Formula & Space group & Method & Strain ε of the layer when freed from the bulk [%] & Repeat distance per layer in the bulk [Å] & Closest interlayer contact distance [Å] \\
\hline
Ca3Ag2Sn2P4 & P-3m1 & r2SCAN+rVV10 & 0.0 & 16.96 & 3.83 \\
TaMoTe$_{4}$ & Pm, no. 6 & r2SCAN+rVV10 & -0.8 & 6.87 & 3.88 \\